[r2SCAN+rVV10] SrYCuTe3 [P21/m]: volume = 30.5 A^3/atom
[r2SCAN+rVV10] Pd3As2S8 [P-3m1, no. 164]: bulk/shear modulus ratio = 1.86, vl = 3.02 km/s, transverse sound velocity = 1.69 km/s, mean acoustic wave velocity = 1.88 km/s, θ_Debye = 195 K, minimum phonon thermal conductivity = 0.43 W/(m K)
[r2SCAN with HSE06 band edges] orthorhombic perovskite CaHfS3, H_i center, optimal growth conditions for forming the defect: formation energy at the VBM for charge state +1 = -0.21 eV, formation energy at the VBM for charge state -1 = 3.81 eV
[r2SCAN] UNiAs2 [P4/nmm, no. 129]: calculated band gap with SOC = 0.00 eV
[PET-OMat-S (machine-learned potential)] AuSbSe2 [R-3m]: lowest zone-center optical phonon frequency (negative if imaginary) = 31.26 cm^-1
[PBEsol] NaSbTe2 [R3m, no. 160]: formation energy from the elements = -0.42 eV atom⁻¹
[r2SCAN] AgZr2F11 [Ibam, no. 72]: calculated density = 3.99 g/cm^3
[r2SCAN] GaP, Te_P-H_i complex (remark: Te_P–H_i(+2) is lower with its parts further apart): metastable double donor level (+2/+1) above Ev = 0.82 eV
[r2SCAN] MgPt6Ge [P4/mmm]: σ_abs/V for a small spherical nanoparticle in water at λ = 400–700 nm = 9.6 μm²/μm³, σ_abs/V for a small spherical nanoparticle in water at λ = 700–1350 nm = 3.2 μm²/μm³
[HSE06] Rb2GeS3 [C2/m], S on Ge's site: double donor level (+2/+1) above Ev = 0.31 eV, double donor level (+2/+1) below Ec = 3.08 eV, donor level (+1/0) above Ev = 0.48 eV, donor level (+1/0) below Ec = 2.91 eV, acceptor level (0/-1) above Ev = 2.43 eV, acceptor level (0/-1) below Ec = 0.96 eV
[r2SCAN + SOC] AlSe [P63/mmc, no. 194]: VB spin splitting = 0.00 meV, valence-band spin-splitting coefficient α = 0.00 eV Å, conduction-band spin splitting = 0.00 meV, spin-splitting parameter α of the conduction band = 0.00 eV Å
[r2SCAN] Ti3Nb3Sb2 [R32, no. 155]: EFG tensor eigenvalue Vzz for Ti = -1.91 ×10²¹ V/m², Ti quadrupolar asymmetry parameter ηQ = 0.16, magnitude of the Ti quadrupole coupling constant = 11.4 MHz, highest zero-field quadrupole resonance frequency of the Ti nuclei = 2.44 MHz, EFG tensor eigenvalue Vzz for Nb = 5.37 ×10²¹ V/m², Nb quadrupolar asymmetry parameter ηQ = 0.17
[r2SCAN] Y2ScAu3 [P4/mmm, no. 123]: wavelength of the reflectance dip = 480 nm, reflectivity at the dip wavelength = 28 %
[r2SCAN+rVV10] K2CeUS4 [P2/m, no. 10]: net magnetic moment μ = 0.50 Bohr magnetons per atom
[r2SCAN+rVV10] AuInSe2 [P-421m, no. 113]: EFG tensor eigenvalue Vzz for In = -0.71 ×10²¹ V/m², In quadrupolar asymmetry parameter ηQ = 0.00, magnitude of the In quadrupole coupling constant = 13.2 MHz, highest zero-field quadrupole resonance frequency of the In nuclei = 2.20 MHz, EFG tensor eigenvalue Vzz for Se = 6.10 ×10²¹ V/m², Se quadrupolar asymmetry parameter ηQ = 0.30
[HSE06] Mg2BN2Cl [C2/c]: calculated bandgap energy = 4.75 eV